DFT-PBEsol gives InAlPAs (space group Pmm2) (-1.5% uniaxial strain along [001]) a lowest optical phonon frequency at Γ (imaginary shown as negative) of 45.45 1/cm.

DFT (r2SCAN) gives YPd<sub>2</sub>Al<sub>3</sub> (space group P6/mmm) a lowest optical phonon frequency at Γ (imaginary shown as negative) of 130.3 1/cm.

DFT-PBEsol predicts that YGeBi (space group Cmcm) has a lowest optical phonon frequency at Γ (imaginary shown as negative) of 57.47 1/cm.

hybrid DFT (HSE06) predicts that cadmium oxide (CdO) (space group I4/m) (+3.6% uniaxial strain along [100], other dimensions held) has a lowest optical phonon frequency at Γ (imaginary shown as negative) of 50.54 1/cm.